Calculated properties

Within r2SCAN+U, MgFeO2 in C2/c is found to have a cell volume V of 313.6 Å³, a number of atoms in the cell of 32 and a volume per atom of 9.800 Å³.